Simulation summary

MACE-MPA-0 (machine-learned potential) gives IrCo$_2$PdGa$_4$ in R-3m, No. 166 a unit cell volume (hexagonal axes) of 321.2 Å³ and a number of formula units Z of 3.
GGA-PBEsol gives VSn in I4/mmm, No. 139 a cell volume (8 atoms) of 148.9 Å³.
r²SCAN gives Ga$_2$O in P-1, No. 2 a cell volume V (Z = 24) of 1190 Å³.
r²SCAN predicts that Y$_3$CuO$_5$ in C2/m, No. 12 has a unit cell volume of 559.8 Å³, a number of atoms in the cell of 36 and a volume per atom of 15.55 Å³.
HSEsol predicts that K$_2$NaSb in P6$_3$/mmc, No. 194 has a unit-cell volume of 292.2 Å³, a number of atoms in the cell of 8 and a volume per atom of 36.53 Å³.
GGA-PBEsol gives ordered In$_{0.25}$Al$_{0.75}$N in P3m1, No. 156 a unit cell volume of 93.18 Å³ and a number of atoms in the cell of 8.
rVV10 gives YGaI4 in C2/m a unit cell volume of 482.8 Å³, a number of formula units Z of 2 and a volume per atom of 40.23 Å³.
PET-OMAD-S (machine-learned potential) predicts that tetragonal HfO$_2$ has a cell volume V of 65.18 Å³ and a number of atoms in the cell of 6.
GGA-PBE gives ordered Hf$_{0.375}$Ti$_{0.625}$N in P4mm, No. 99 a cell volume V of 168.3 Å³ and a number of atoms in the cell of 16.
r2SCAN+rVV10 predicts that Rb$_5$S$_4$F in I4/mcm, No. 140 has a unit cell volume (40 atoms) of 1237 Å³ and a volume per atom of 30.92 Å³.
r²SCAN gives Gd2NiRh in Pmc21 a unit cell volume (Z = 2) of 167.9 Å³.
r²SCAN gives NiGe in Cmcm, No. 63 a unit-cell volume (Z = 4) of 104.0 Å³ and a volume per atom of 13.00 Å³.
r²SCAN gives La$_2$Pt$_4$In$_3$ in Cmce, No. 64 a conventional cell volume (36 atoms) of 775.8 Å³.
r²SCAN gives Sm$_2$Mo$_2$C$_3$ in C2/m, No. 12 a unit cell volume of 219.1 Å³ and a number of atoms in the cell of 14.
PET-OMat-S (machine-learned potential) gives YSc$_2$In$_3$N$_6$ in P-3m1, No. 164 a volume of the conventional unit cell of 153.7 Å³ and a number of formula units Z of 1.
GGA-PBEsol predicts that Zr$_3$InN in Pm-3m, No. 221 has a volume of the unit cell of 89.18 Å³ and a number of atoms in the cell of 5.
HSE06 predicts that Zn$_2$ZrO$_4$ in Imma, No. 74 has a unit cell volume of 333.0 Å³ and a number of formula units Z of 4.
r²SCAN predicts that CsRb2Ta(O2)4 in I-42m has a unit cell volume (Z = 2) of 424.3 Å³.
PET-OMat-S (machine-learned potential) gives MgLaCu$_2$Sb$_2$ in P-3m1, No. 164 a unit cell volume (Z = 1) of 129.8 Å³.
r²SCAN gives ordered Ge$_{0.75}$Si$_{0.25}$O$_2$ in Cmmm, No. 65 a cell volume V (24 atoms) of 213.8 Å³.
r²SCAN predicts that CoHfF$_6$ in R-3, No. 148 (remark: doubtful: the cell isn't fully relaxed) has a unit-cell volume (hexagonal axes, 24 atoms) of 381.6 Å³.
GGA-PBE gives NdBeSi in P6$_3$/mmc, No. 194 a volume of the unit cell (6 atoms) of 115.0 Å³.
Tersoff (force field) predicts that ordered Si$_{0.5}$Ge$_{0.5}$ in Pm, No. 6 has a unit-cell volume of 340.4 Å³ and a number of atoms in the cell of 16.
r²SCAN gives Sr$_3$In$_2$As$_4$ in Pnnm, No. 58 a unit cell volume of 522.7 Å³ and a number of atoms in the cell of 18.
r2SCAN+rVV10 predicts that Cs$_3$MnS$_4$ in P-6, No. 174 has a cell volume V of 554.2 Å³ and a number of formula units Z of 2.
optB88-vdW gives alpha-Sn in Fd-3m, No. 227 a unit-cell volume (8 atoms) of 299.4 Å³.
GGA-PBEsol gives SrGaTaO$_5$ in C2/c, No. 15 a unit cell volume (32 atoms) of 436.2 Å³ and a volume per atom of 13.63 Å³.
MACE-MPA-0+D3(BJ) (machine-learned potential) predicts that S in P3$_2$21, No. 154 has a volume of the conventional unit cell of 231.7 Å³ and a number of atoms in the cell of 9.
r2SCAN+rVV10 predicts that PtSbSe in P2$_1$3, No. 198 has a cell volume (Z = 4) of 257.4 Å³.
HSE06 gives Pb$_4$SnS$_5$ in I4/m, No. 87 a unit cell volume (Z = 2) of 523.8 Å³.
GGA-PBEsol predicts that In$_4$NP$_2$Sb in Pmm2, No. 25 has a cell volume V of 196.1 Å³, a number of atoms in the cell of 8 and a volume per atom of 24.51 Å³.
PBE+U predicts that Zn$_3$B$_2$VO$_8$ in Pmc2$_1$, No. 26 has a unit-cell volume of 283.6 Å³ and a number of formula units Z of 2.